Simulation summary

epsilon-Pu (space group Im-3m) by PBEsol+SOC (remark: not the ground state) -> net magnetic moment μ 5.10 μ_B/atom
ZnAl3 (space group Pm-3m) by r²SCAN -> PDOS(EF) of zinc 3d orbitals per eV per atom of Zn 0.019, PDOS(EF) of aluminum 3p orbitals per eV per atom of Al 0.25
Rb₂NaCaF₆ (space group Fm3̄m, cubic), at 9 GPa by HSE -> atomic volume 15.1 Å³ per atom
MgₓCa₁₋ₓCN₂ (x = 0.233) (space group R3̄m, rhombohedral), disordered solid solution by r²SCAN -> atomic volume 13.5 Å³ per atom
Sc₂GeO₄ (space group R3̄m, rhombohedral), at 4.5 GPa by DFT-LDA -> calculated band gap 2.08 eV
Ca₂MgO₃ (space group P3̄m1, trigonal), valence-band holes by r2SCAN+SOC -> (S²σ/τ)_max at T = 300 K 12 ×10¹⁰ W/(m K² s), (S²σ/τ)_max at T = 600 K 32 ×10¹⁰ W/(m K² s), (S²σ/τ)_max at T = 900 K 49 ×10¹⁰ W/(m K² s)
Ta₃Al₃C (space group Fd3̄m, cubic) by r2SCAN, at 300 K with vibrations -> r2SCAN volume at 300 K including vibrational effects 14.56 Å³ per atom
NiPd₄Pt (space group C2/m, monoclinic) by r²SCAN -> magnetic moment at the Ni site 1.27 Bohr magnetons, magnetic moment at the Pt site 0.35 Bohr magnetons
Fr₂USe₄ (space group I4/mmm, tetragonal) by r2SCAN+rVV10 shifted to the HSE06 gap -> n(0) 2.95, clamped-ion dielectric permittivity ε(∞) 8.71, refractive index at a wavelength of 589 nm 2.10, long-wavelength birefringence 0.549, refractive-index anisotropy at 589 nm 0.622, direct absorption edge (α = 1 μm⁻¹) 0.95 eV
C₉H₁₀N₂S (space group P1̄, triclinic) by r2SCAN+rVV10 -> second-order elastic constant C24 1.0 GPa, second-order elastic constant C25 -0.5 GPa, second-order elastic constant C26 0.7 GPa, second-order elastic constant C34 -1.2 GPa, second-order elastic constant C35 3.1 GPa, second-order elastic constant C36 -0.2 GPa
Cu2Al2Te3Se (space group C2), Al vacancy by r2SCAN+rVV10 with HSE06 band edges (remark: further charges may be stable) -> no. of unpaired e⁻ (charge -2) 1, no. of unpaired e⁻ (charge -3) 0.00
Y₃Au₃Zn₈ (space group C2/m, monoclinic) by r²SCAN -> G 33.8 GPa, Young's modulus 91.0 GPa, Poisson ratio 0.35, volumetric mass density 9.05 g/cm3, bulk modulus of elasticity 98.8 GPa, universal anisotropic index 1.2